Calculated properties

Within DFT (r2SCAN), the lanthanum yttrium scandium phosphide La$_{2}$YScP$_{4}$ (space group P2/m, no. 10) is found to have a unit cell volume of 194.4 Å³ and a number of atoms in the cell of 8.
Within r2SCAN+D3(BJ), vanadium dichloride (VCl$_{2}$) (space group C2/m, no. 12) is found to have a unit cell volume of 126.7 Å³ and a number of formula units Z of 2.
C$_{6}$H$_{12}$N$_{3}$OP (space group R3m, no. 160) was studied in PET-OMat-S+D3(BJ) (machine-learned potential), where its unit cell volume (hexagonal axes) equals 523.9 Å³, its number of formula units Z equals 3 and its volume per atom equals 7.592 Å³.
Within optB86b-vdW, hexagonal close-packed ruthenium metal is found to have a volume of the conventional unit cell of 26.97 Å³ and a number of atoms in the cell of 2.
bismuth trichloride (BiCl$_{3}$) (space group R$\bar{3}$, no. 148) was studied in r2SCAN+rVV10, where its cell volume V (hexagonal axes, Z = 6) equals 742.1 Å³ and its volume per atom equals 30.92 Å³.
Within DFT (r2SCAN), the lithium indium fluoride Li$_{4}$InF$_{7}$ (space group F$\bar{4}$3m, no. 216) is found to have a unit cell volume (Z = 4) of 608.6 Å³ and a volume per atom of 12.68 Å³.
the Sc-Zr-Cu-Zn compound ScZrCuZn (space group P4mm, no. 99) was studied in DFT-PBEsol, where its unit cell volume equals 68.99 Å³ and its number of atoms in the cell equals 4.
the calcium palladium fluoride CaPdF$_{5}$ (space group C2/c, no. 15) was studied in DFT-PBEsol, where its unit-cell volume (28 atoms) equals 426.3 Å³.
HgZn3S3Te (space group P3m1) was studied in DFT (r2SCAN), where its unit-cell volume equals 184.4 Å³, its number of atoms in the cell equals 8 and its volume per atom equals 23.04 Å³.
Within DFT (LDA), Ni3Sb (space group P63/mmc) is found to have a unit cell volume of 97.62 Å³ and a number of atoms in the cell of 8.
Within DFT (r2SCAN), the lithium barium iridium oxide LiBa$_{2}$IrO$_{6}$ (space group Fm$\bar{3}$m, no. 225) is found to have a volume of the unit cell (Z = 4) of 531.6 Å³.
the nickel niobium oxide NiNbO$_{3}$ (space group P$\bar{1}$, no. 2) was studied in r2SCAN+rVV10, where its unit cell volume equals 107.2 Å³, its number of atoms in the cell equals 10 and its volume per atom equals 10.72 Å³.